Calculated properties

r2SCAN+D4 predicts that Ge3I4Br2 in C2/m has a total magnetic moment of 0.00 μB per formula unit. r2SCAN+rVV10 predicts that CdZn3Te4 in P-43m has a magnetic moment per formula unit of 0.00 μB. DFT (PBE) gives LiMnPO4 in R-3 (remark: not the ground state) a total spin moment of 5.00 μB per formula unit. DFT (r2SCAN) predicts that Y3NiAl3Ge2 in P-62m has a magnetic moment of 0.00 μB/formula unit. DFT-LDA gives Sr2BeAl in R3m a total spin moment of 0.00 μB per formula unit. DFT (r2SCAN) predicts that ErNiIr in Imma (remark: 4f moments left out) has a M_tot per f.u. of 0.00 μ_B. DFT (PBE) predicts that CsFeSeO4 in C2 has a total magnetic moment per formula unit of 0.00 μB. r2SCAN+rVV10 predicts that InGaSe3 in P31c has a magnetic moment of 0.00 μB per formula unit. PBEsol+SOC gives UFe2Ge2 in I4/mmm a magnetic moment per formula unit of 0.77 μB. r2SCAN+rVV10 gives AgCd4Al(BF4)4F12 in P-1 a M_tot per f.u. of 0.00 μ_B. DFT (r2SCAN) gives ScTaC2 in Pnma a net magnetic moment of 0.00 μB per formula unit. DFT (r2SCAN) predicts that MnTe2 in Pa-3 (remark: other calculations of this phase find no net moment) has a magnetic moment of 3.33 μB/formula unit. DFT (r2SCAN) predicts that WVS2Te2 in P3m1 (remark: another spin order may be lower) has a net magnetic moment of 0.90 μB per formula unit. DFT (r2SCAN) predicts that Mn2AgAuCu2Al2 in P-4m2 (remark: another spin order may be lower) has a magnetic moment of 7.48 μB/formula unit. DFT (r2SCAN) gives Mg3Au in Pmmn a total magnetic moment of 0.00 μB/formula unit. DFT (r2SCAN) gives GdScAl2 in Fm-3m a magnetic moment per formula unit of 0.00 μB. r2SCAN0 gives perovskite MgNi3C a magnetic moment per formula unit of 0.88 μB. DFT (r2SCAN) predicts that RbCuSe4 in P212121 has a net magnetisation of 0.00 μB per formula unit. DFT (r2SCAN) predicts that K3MnGa2O6(OH)4 in C2 has a total spin moment of 0.00 μB/formula unit. r2SCAN+rVV10 predicts that AgMgAuSiTe4 in I-4 has a magnetic moment per formula unit of 0.00 μB. r2SCAN+U predicts that K3CeNb2O8 in P-3m1 has a total spin moment of 1.00 μB per formula unit. DFT (r2SCAN) predicts that CaMnO3 in P63/mmc (remark: not the ground state) has a total spin moment of 3.0 μB per formula unit. DFT (r2SCAN) predicts that YTiNbO6 in P21/c has a magnetic moment per formula unit of 0.00 μB. DFT (r2SCAN) gives RuNi7 in Fm-3m a M_tot per f.u. of 7.12 μ_B. vdW-DF-C09 gives AgCuF6 in R-3 (remark: doubtful: a missing or small moment may come from starting with too little spin, or none) a total magnetic moment of 0.00 μB per formula unit. DFT (r2SCAN) gives Ta4Co3Au2 in I4/mmm (remark: the magnetic order is undecided) a total spin moment of 5.80 μB/formula unit. DFT (r2SCAN) predicts that HfZr3N2 in Amm2 has a magnetic moment of 0.00 μB per formula unit. rMS-RPBEl gives Fe4PtAl5 in P4/mmm (remark: other calculations of this phase find no net moment) a magnetic moment of 1.63 μB/formula unit. DFT (r2SCAN) predicts that Ru6Cd5P in Immm (remark: another spin order may be lower) has a total magnetic moment per formula unit of 4.40 μB. rev-vdW-DF2 gives MoI4F2 in I4/mmm a net magnetisation of 0.00 μB per formula unit. DFT (r2SCAN) predicts that rhombohedral HgTiO3 in R3c has a total magnetic moment of 0.00 μB per formula unit. DFT (r2SCAN) predicts that Fe5As2Te2 in P42/m has a net magnetic moment of 12.9 μB per formula unit.